compound  symmetry  functional  volume [Å³/atom]
Sr₃Pd₄Ge₄  I4̄3m  r2SCAN meta-GGA  22
Sr₂ScAuO₆  Fm3̄m  r2SCAN meta-GGA  13